First-principles data

crystal  space group  theory  result
In₃ScO₆  R3  MACE-MPA-0+D3(BJ) (machine-learned potential)  conventional cell volume (hexagonal axes) 381.0 Å³; number of atoms in the cell 30
B1 magnesia  -  DFT (r2SCAN)  unit cell volume 73.77 Å³; number of atoms in the cell 8